Simulation summary

1. intermetallic Pd5Au4Sn (Cmmm): PBEsol volume of the unit cell 319.0 Å³, number of atoms in the cell 20
2. indium nitride (InN): r²SCANh volume of the unit cell (Z = 2) 61.72 Å³
3. C (Fd-3m): PBEsol volume of the unit cell 44.88 Å³, number of atoms in the cell 8, volume per atom 5.610 Å³
4. BeHgS2 (Pmn21): sX-LDA volume of the unit cell 150.0 Å³, number of atoms in the cell 8
5. MgMnPt2 (P4/mmm): r2SCAN volume of the unit cell 60.56 Å³, number of atoms in the cell 4
6. NaSiN (R3m): HSE06+D3 volume of the unit cell (hexagonal axes, 9 atoms) 108.3 Å³
7. Cu15Fe3Sc16AlTiO38N (Cm): r²SCAN+U volume of the unit cell 1850 Å³, number of formula units Z 2, volume per atom 12.33 Å³
8. copper cobalt oxide (Cu3Co4O7) (R3m): r²SCAN+U volume of the unit cell (hexagonal axes, Z = 3) 424.6 Å³